First-principles data

formula; method; remark; separation work [J m⁻²]
I4/m Ti5Se4(110) on P-3m1 La2O2Se(0001); r²SCAN+rVV10; this method failed a lab check: work of separation; 1.02